Calculated properties

formula, symmetry, case, method, calculated band gap [eV], lab value
wurtzite BP, P6_3mc, under biaxial strain of +2.25% in the (11-20) plane, LDA, 0.81, "unstrained BP (zinc blende, F-43m): band gap 2.0 eV"